DFT results

crystal; symmetry; functional; result
tetragonal LiCuIn2Te4; I-42m, tetragonal; r2SCAN+rVV10; conventional cell volume (Z = 2) 496.6 Å³
orthorhombic Sr2YNi3O7; Pmm2, orthorhombic; PBE+U; "conventional cell volume 168.1 Å³; number of formula units Z 1"
Sc2SiS; R-3m; r²SCAN; "unit cell volume (hexagonal axes) 231.3 Å³; number of formula units Z 3"
triclinic C14H28N4O18S2V2; P-1, triclinic; r2SCAN+rVV10; "volume of the conventional unit cell 590.2 Å³; number of atoms in the cell 68; volume per atom 8.680 Å³"
β-cristobalite SiO2; I-42d, tetragonal; GGA-PBEsol; "unit cell volume 182.0 Å³; number of atoms in the cell 12; volume per atom 15.17 Å³"
orthorhombic Ti2V2Si3Ge; Fmm2, orthorhombic; GGA-PBEsol; conventional cell volume (32 atoms) 446.7 Å³
AlF3; Pm-3m; r²SCAN; "volume of the conventional unit cell 46.44 Å³; number of atoms in the cell 4"
MgZn5Se2Te4; P3m1; HSE; "unit cell volume 332.5 Å³; number of formula units Z 1"
rhombohedral ZrTiC2; R-3m, rhombohedral; r²SCAN; "unit cell volume (hexagonal axes) 139.4 Å³; number of formula units Z 3"
tetragonal Ti2MoPt; P4/mmm, tetragonal; HSE; cell volume V (4 atoms) 61.98 Å³
rhombohedral Hf5Al2C3; R-3m, rhombohedral; PET-OMat-S (machine-learned potential); volume of the unit cell (hexagonal axes, Z = 3) 478.2 Å³
monoclinic K2CrZr2S6; C2/m, monoclinic; r²SCAN; conventional cell volume (22 atoms) 520.1 Å³
monoclinic RhTi2Te4; C2/m, monoclinic; r²SCAN; "unit cell volume 330.7 Å³; number of atoms in the cell 14; volume per atom 23.62 Å³"
MAX-phase V2GeC; -; vdW-DF2; "volume of the unit cell 102.4 Å³; number of atoms in the cell 8; volume per atom 12.80 Å³"
monoclinic MgHfTa2O8; P2, monoclinic; MACE-MPA-0 (machine-learned potential); "volume of the unit cell (Z = 1) 142.9 Å³; volume per atom 11.91 Å³"
orthorhombic Pt2InSb; Pbcm, orthorhombic; r²SCAN; cell volume V (16 atoms) 327.2 Å³
CaSnSiO5; C2/c; vdW-DF-cx; "cell volume 392.3 Å³; number of atoms in the cell 32"
SrZn5; P6/mmm; GGA-PBEsol; unit cell volume (6 atoms) 106.5 Å³
monoclinic Cu4Zn3; C2/m, monoclinic; r²SCAN; volume of the conventional unit cell (14 atoms) 172.2 Å³
GaAlNSb; R3m; GGA-PBEsol; "cell volume V (hexagonal axes, 24 atoms) 429.3 Å³; volume per atom 17.89 Å³"
trigonal Mg3HgZn4Te8; P3m1, trigonal; PET-MAD-S 1.6 (machine-learned potential); volume of the unit cell (16 atoms) 500.5 Å³
orthorhombic Ti2V3O10; Pmn21, orthorhombic; r2SCAN+U; conventional cell volume (Z = 2) 303.3 Å³
cubic YSn3; Fm-3m, cubic; LDA; unit cell volume (16 atoms) 420.6 Å³
trigonal Ti4Al2CN; P-3m1, trigonal; GGA-PBEsol; "volume of the unit cell 106.0 Å³; number of formula units Z 1; volume per atom 13.24 Å³"